Simulation summary

hybrid DFT (HSE06) run on 2H-MoS2 in P63/mmc, Nb on Mo's site next to a vacancy of Mo finished: net spin magnetic moment ms at defect charge -2 = 1 μB
hybrid DFT (HSE06) run on tetragonal ordered BeGe0.5Si0.5N2 in P-4m2 finished: magnetic moment per atom = 0.0 Bohr magnetons per atom